Simulation summary

Task: estimate the HSE06 hybrid DFT result for the Si–Sr complex (Si_Hf–Sr_Hf) in ferroelectric orthorhombic hafnium oxide (remark: the host may rearrange around Si_Hf–Sr_Hf(0)).
Answer: binding energy (positive if they attract) (between neutral defects) 1.75 eV

Q: What does PBE0 give for the Cl–vacancy complex (Cl_O–v_O) in alpha-alumina (R-3c, rhombohedral)?
A: The binding energy (positive if they attract) (Cl_O(+1) + v_O(+2) → Cl_O–v_O(+3)) is -0.35 eV, the binding energy (positive if they attract) (Cl_O(+1) + v_O(+1) → Cl_O–v_O(+2)) is -0.21 eV, the binding energy (positive if they attract) (Cl_O(+1) + v_O(0) → Cl_O–v_O(+1)) is 0.29 eV and the binding energy (positive if they attract) (Cl_O(+1) + v_O(-1) → Cl_O–v_O(0)) is 1.56 eV.